Calculated properties

According to DFT-r2SCAN, SrCoN (Cmcm, orthorhombic) has a max. atomic moment of 1.42 μB and a μ_0M of 0.00 T.
At the DFT-r2SCAN level, Pt2FeGa (I4/mmm, tetragonal) shows a max. atomic moment of 3.23 μB, a μ_0M of 0.71 T, an unsigned degree of spin polarisation at E_F of 35 % and an energy gain of the FM state over the most stable alternative spin configuration of 33 meV per magnetic atom.
According to DFT-r2SCAN, Cr3GeN (P-42_1m, tetragonal) has a max. atomic moment of 2.51 μB, a μ_0M of 0.00 T and an unsigned degree of spin polarisation at E_F of 0.00 %.
According to r2SCAN+U+rVV10, BiNi2TiO6 (P1) has a max. atomic moment of 1.71 μB, a μ_0M of 0.00 T and an energy gain of the FM state over the most stable alternative spin configuration of -29 meV per magnetic atom.
At the DFT-r2SCAN level, Fe3Ru3Ag (C2/m) (remark: the magnetic order is undecided) shows a max. atomic moment of 2.99 μB, a μ_0M of 1.02 T, an unsigned degree of spin polarisation at E_F of 24 % and an energy gain of the FM state over the most stable alternative spin configuration of -1 meV per magnetic atom.
According to DFT-r2SCAN, K2CoO3 (Cmcm) has a max. atomic moment of 1.93 μB, a μ_0M of 0.00 T and an energy gain of the FM state over the most stable alternative spin configuration of -30 meV per magnetic atom.
At the DFT-r2SCAN level, V2SiO4 (Fd-3m, cubic) shows a max. atomic moment of 2.05 μB, a μ_0M of 0.00 T and an energy gain of the FM state over the most stable alternative spin configuration of -448 meV per magnetic atom.
At the DFT-r2SCAN level, Eu4Hf13N21 (P3, trigonal) (remark: the magnetic order is undecided) shows a max. atomic moment of 6.30 μB, a μ_0M of 0.55 T, an unsigned degree of spin polarisation at E_F of 100 % and an energy gain of the FM state over the most stable alternative spin configuration of 3 meV per magnetic atom.
According to DFT-r2SCAN, Ti3Cu2O (P4132) (remark: the magnetic order is undecided) has a max. atomic moment of 0.43 μB, a μ_0M of 0.00 T, an unsigned degree of spin polarisation at E_F of 0.00 % and an energy gain of the FM state over the most stable alternative spin configuration of -4 meV per magnetic atom.
According to r2SCAN+rVV10, InAlNbTe5 (P-1) (remark: the magnetic order is undecided) has a max. atomic moment of 0.34 μB, a μ_0M of 0.02 T, an unsigned degree of spin polarisation at E_F of 25 % and an energy gain of the FM state over the most stable alternative spin configuration of 0.0 meV per magnetic atom.
According to r2SCAN+U, SrV4O9 (P4/n, tetragonal) (remark: the magnetic order is undecided) has a max. atomic moment of 0.70 μB, a μ_0M of 0.00 T and an energy gain of the FM state over the most stable alternative spin configuration of -3 meV per magnetic atom.
According to r2SCAN+U, Na2AgCu3O6 (P-1, triclinic) has a max. atomic moment of 0.56 μB, a μ_0M of 0.00 T, an unsigned degree of spin polarisation at E_F of 95 % and an energy gain of the FM state over the most stable alternative spin configuration of -32 meV per magnetic atom.